According to SCAN, titanium trialuminide (space group Pmmm, no. 47) has a conventional cell volume (4 atoms) of 64.24 Å³.
At the rigid-ion Morse (force field) level, germania (space group I41/amd, no. 141) shows a conventional cell volume (12 atoms) of 122.3 Å³.
According to GGA-PBEsol, Zn2Cd2SSeTe2 (space group Amm2, no. 38) has a conventional cell volume (16 atoms) of 433.2 Å³.
At the r²SCAN level, LaAu4Zn2 (space group I4/mmm) shows a conventional cell volume of 266.3 Å³ and a number of formula units Z of 2.
At the r2SCAN+rVV10 level, KCdZnBr5 (potassium cadmium zinc bromide) (space group C2/c, no. 15) shows a conventional cell volume (32 atoms) of 986.9 Å³.
At the r2SCAN+rVV10 level, NaInP2S6 (space group Fdd2, no. 43) shows a conventional cell volume of 1971 Å³ and a number of formula units Z of 8.
At the r²SCAN level, RbYS2 (rubidium yttrium sulfide) (space group R-3m, no. 166) shows a conventional cell volume (hexagonal axes, 12 atoms) of 328.9 Å³.
According to PET-OMAD-S (machine-learned potential), Cs2PbBrCl2I (space group Imm2, no. 44) has a conventional cell volume (Z = 2) of 596.4 Å³.